Calculated properties

DFT (r2SCAN) gives trigonal Sn2GeTe3 [#164] a conventional cell volume of 182.5 Å³ and a number of atoms in the cell of 6.

DFT (LDA) predicts that hexagonal CdGa2HfO6 [#187] has a conventional cell volume of 121.9 Å³ and a number of formula units Z of 1.

optPBE-vdW predicts that trigonal HfTi2S5Se [#156] has a conventional cell volume of 194.3 Å³ and a number of atoms in the cell of 9.

optB88-vdW gives triclinic Pt2S2SeTe [#1] a conventional cell volume of 128.2 Å³ and a number of atoms in the cell of 6.

DFT-PBE gives hexagonal InAs (indium arsenide) [#194] a conventional cell volume of 96.44 Å³ and a number of atoms in the cell of 4.

HSEsol predicts that tetragonal TaCu2 [#139] has a conventional cell volume of 81.27 Å³ and a number of atoms in the cell of 6.

r2SCAN+D4 predicts that triclinic C5H4O2S2 [#2] has a conventional cell volume of 319.8 Å³, a number of atoms in the cell of 26 and a volume per atom of 12.30 Å³.

DFT (r2SCAN) gives B2 ScRu a conventional cell volume of 32.81 Å³, a number of atoms in the cell of 2 and a volume per atom of 16.40 Å³.

DFT-PBE gives Y2C [R-3m] a conventional cell volume (hexagonal axes, 9 atoms) of 207.2 Å³.

r2SCAN+U predicts that orthorhombic Ca2BiVO6 [#36] has a conventional cell volume (Z = 4) of 588.0 Å³ and a volume per atom of 14.70 Å³.

DFT-PBEsol predicts that hexagonal Sc2Mo2AlC2N [#194] has a conventional cell volume (Z = 2) of 194.7 Å³ and a volume per atom of 12.17 Å³.

DFT (r2SCAN) predicts that Al31VO48 [R3] has a conventional cell volume (hexagonal axes) of 2052 Å³, a number of atoms in the cell of 240 and a volume per atom of 8.550 Å³.